First-principles data

r2SCAN gives a neutral Rh vacancy in Rh2B (Pnma) (site 4c at 0.12 0.25 0.6, Rh-rich) an unrelaxed E_form of 1.92 eV and a ΔM_tot of 0.0 μB. r2SCAN gives a neutral O monovacancy (V_O) in BaCuTe2O7 (#40) (Wyckoff position 4b (0.25, 0.48, 0.97), in the O-rich limit) an unrelaxed E_form of 3.03 eV and a ΔM_tot of 0.0 μB. r2SCAN gives a neutral Cu monovacancy (V_Cu) in chalcopyrite CuGaSe2 (copper-rich environment) an unrelaxed E_form of 0.38 eV. r2SCAN+U gives a neutral Y monovacancy (V_Y) in orthorhombic YNiO3 (yttrium-rich environment) an unrelaxed E_form of 14.37 eV and a ΔM_tot of -3 μB. r2SCAN gives a neutral Hf vacancy in HfTiO4 (I41/a) (Hf-rich) an unrelaxed E_form of 19.60 eV and a ΔM_tot of 2 μB. r2SCAN predicts that a neutral Mo monovacancy (V_Mo) in wolframite-type MgMoO4 (molybdenum-rich environment) has an unrelaxed E_form of 18.55 eV. r2SCAN gives a neutral Pd vacancy in TaPd (P4/nmm) (Pd-rich) an unrelaxed E_form of 2.59 eV and a ΔM_tot of 0.0 μB. r2SCAN predicts that a neutral Mg monovacancy (V_Mg) in MgPt5As (#123) (magnesium-rich environment) has an unrelaxed E_form of 4.05 eV and a ΔM_tot of 0.0 μB. r2SCAN predicts that a neutral Na vacancy in Na2ZnS2 (Ibam) (Na-rich) has an unrelaxed E_form of 3.54 eV. r2SCAN gives a neutral As monovacancy (V_As) in KCa2Fe4As4F2 (#139) (in the arsenic-rich limit, 4e position at fractional coordinates 0, 0, 0.43) (remark: Another defect let the crystal relax to a form that is 2 meV per atom lower, so the crystal may be unstable, though in a metal so small a gain may come from the sampling of k-points) an unrelaxed E_form of 2.72 eV and a ΔM_tot of 0.0 μB. r2SCAN predicts that a neutral W monovacancy (V_W) in WRh3 (#194) (tungsten-rich environment) has an unrelaxed E_form of 2.57 eV and a ΔM_tot of 0.0 μB. r2SCAN predicts that a neutral Ba vacancy in BaCoOS (Cmcm) (Ba-rich) has an unrelaxed E_form of 6.35 eV and a ΔM_tot of 0.0 μB. r2SCAN predicts that a neutral Pd monovacancy (V_Pd) in Mn2Pd7Au3 (#69) (8f (0.25, 0.25, 0.25), under palladium-rich growth conditions) has an unrelaxed E_form of 1.29 eV and a ΔM_tot of 0.0 μB. r2SCAN gives a neutral Zr vacancy in Hf7ZrO16 (I-4m2) (Zr-rich) an unrelaxed E_form of 18.18 eV and a ΔM_tot of 2 μB. r2SCAN predicts that a neutral Nb monovacancy (V_Nb) in NbAu2 (#191) (niobium-rich environment) has an unrelaxed E_form of 1.93 eV and a ΔM_tot of 0.0 μB. r2SCAN predicts that a neutral Pd monovacancy (V_Pd) in CaPd2Ag10 (#69) (palladium-rich environment) has an unrelaxed E_form of 1.33 eV and a ΔM_tot of 0.0 μB. r2SCAN gives a neutral Al monovacancy (V_Al) in Heusler Ni2MnAl (aluminum-rich environment) an unrelaxed E_form of 3.17 eV. r2SCAN predicts that a neutral Co monovacancy (V_Co) in Nd2Co3Al9 (#63) (in the cobalt-rich limit, 8e position at fractional coordinates 0.33, 0, 0) has an unrelaxed E_form of 2.42 eV and a change in total magnetic moment excluding 4f moments of 0.0 μB. r2SCAN gives a neutral B monovacancy (V_B) in Sr7Zr(BO3)6 (#148) (boron-rich environment) an unrelaxed E_form of 10.84 eV and a ΔM_tot of 1 μB. r2SCAN predicts that a neutral O vacancy in La2SiO5 (C2/c) (site 8f at 0.21 0.13 0.66, O-rich) has an unrelaxed E_form of 6.38 eV and a ΔM_tot of 0.0 μB. r2SCAN gives a neutral S monovacancy (V_S) in Bi2Cu2O2SeS (#99) (sulfur-rich environment) an unrelaxed E_form of 3.03 eV and a ΔM_tot of 0.0 μB. r2SCAN predicts that a neutral O monovacancy (V_O) in NASICON-type CaTi4(PO4)6 (18f (0.07, 0.21, 0.69), under oxygen-rich growth conditions) has an unrelaxed E_form of 5.20 eV and a ΔM_tot of 0.0 μB. r2SCAN predicts that a neutral Sn monovacancy (V_Sn) in Co3Sn2 (#62) (Sn-rich growth conditions, 4c site at fractional coordinates (0.39, 0.25, 0.65)) (remark: ends as Co on Sn's site beside a vacancy of Co) has an unrelaxed E_form of 2.47 eV. r2SCAN gives a neutral Mg vacancy in MgCu2 (P63/mmc) (Mg-rich) an unrelaxed E_form of 1.90 eV and a ΔM_tot of 0.0 μB.